Simulation summary

| formula | functional | remark | inverse interface capacitance 1/C_i (ions frozen) [m²/F] | ΔEOT in the optical (ion-clamped) limit [Å] |
|---|---|---|---|---|
| film of polar orthorhombic ZrO₂(110) on face-centered cubic Pt(111) | r2SCAN+rVV10 | an idealized interface; this method failed its lab check | -0.2 | -0.1 |